First-principles data

Calculations on tetragonal lithium metathioborate (LiBS2) in #122 with r2SCAN yield a net magnetization of 0.00 Bohr magnetons per atom.
Calculations on Rb2Si2C8O5 in R3 with r2SCAN+rVV10 yield a net magnetization of 0.00 Bohr magnetons per atom.
With r2SCAN+rVV10, we obtain for tetragonal CaBeAs2 in #129 a net magnetization of 0.00 Bohr magnetons per atom.
Calculations on rhombohedral Hf2Ru3As2 in #160 with r2SCAN+rVV10 yield a net magnetization of 0.00 Bohr magnetons per atom.
Calculations on cubic MgAuAl in #216 with r2SCAN yield a net magnetization of 0.00 Bohr magnetons per atom.
With r2SCAN+rVV10, we obtain for tetragonal K2AcClF4 in #123 a net magnetization of 0.00 Bohr magnetons per atom.
With r2SCAN, we obtain for tetragonal Mn8Al9Si7 in #99 (remark: the magnetic order is undecided) a net magnetization of 0.10 Bohr magnetons per atom.
Calculations on orthorhombic Be2CrF7 in #74 with r2SCAN+U (remark: the magnetic order is undecided) yield a net magnetization of 0.30 Bohr magnetons per atom.
Calculations on orthorhombic ScMnGa in #74 with r2SCAN yield a net magnetization of 0.00 Bohr magnetons per atom.
With r2SCAN+rVV10, we obtain for rhombohedral Mg2PBr in #166 a net magnetization of 0.00 Bohr magnetons per atom.
Calculations on LaCuZnP2 in P3m1 with r2SCAN+rVV10 yield a net magnetization of 0.00 Bohr magnetons per atom.
Calculations on tetragonal Cs4PtAu2 in #122 with r2SCAN yield a net magnetization of 0.00 Bohr magnetons per atom.
With r2SCAN+U, we obtain for cubic Li3CrO3F in #221 (remark: the magnetic order is undecided) a net magnetization of 0.00 Bohr magnetons per atom.
With PBEsol, we obtain for hexagonal LuNiPb in #189 a net magnetization of 0.00 Bohr magnetons per atom.
Calculations on K2MnPdCl6 in P21/m with r2SCAN+U yield a net magnetization of 0.00 Bohr magnetons per atom.
With r2SCAN, we obtain for rhombohedral AgSbP2Se6 in #148 a net magnetization of 0.00 Bohr magnetons per atom.
With r2SCAN, we obtain for orthorhombic Ta2WCP in #63 a net magnetization of 0.00 Bohr magnetons per atom.
With r2SCAN+rVV10, we obtain for tetragonal RbBr2F in #123 a net magnetization of 0.00 Bohr magnetons per atom.
Calculations on monoclinic TeIBr in #11 with r2SCAN yield a net magnetization of 0.00 Bohr magnetons per atom.
Calculations on tetragonal ZrCoP2 in #129 with r2SCAN (remark: the magnetic order is undecided) yield a net magnetization of 0.23 Bohr magnetons per atom.
With r2SCAN, we obtain for cubic Co3SnN in #221 a net magnetization of 0.72 Bohr magnetons per atom.
Calculations on tetragonal LuNiOsSi2 in #119 with r2SCAN yield a net magnetization of 0.00 Bohr magnetons per atom.
With r2SCAN+U, we obtain for rhombohedral CuCo2O3 in #166 a net magnetization of 0.83 Bohr magnetons per atom.
With PBEsol, we obtain for trigonal Ba2Mg4Cu11 in #164 a net magnetization of 0.00 Bohr magnetons per atom.
With PBE, we obtain for orthorhombic LuB2C in #55 a net magnetization of 0.00 Bohr magnetons per atom.
With r2SCAN, we obtain for hexagonal BaGaSn in #186 a net magnetization of 0.00 Bohr magnetons per atom.
With PBE, we obtain for cubic BaAu in #225 a net magnetization of 0.00 Bohr magnetons per atom.
With r2SCAN, we obtain for trigonal KBa4Zn2Al3Bi in #156 a net magnetization of 0.00 Bohr magnetons per atom.
With r2SCAN+rVV10, we obtain for tetragonal Ba2La2Cu2Tc2O11 in #123 a net magnetization of 0.00 Bohr magnetons per atom.
With PBEsol, we obtain for cubic Co2VSn in #225 a net magnetization of 0.74 Bohr magnetons per atom. In the lab, it shows a saturation moment per atom of 0.302 μB (L2_1 Heusler).
With r2SCAN, we obtain for LaZnSn in P-6m2 a net magnetization of 0.00 Bohr magnetons per atom.
With optB86b-vdW, we obtain for trigonal BeTa2Se2 in #164 a net magnetization of 0.00 Bohr magnetons per atom.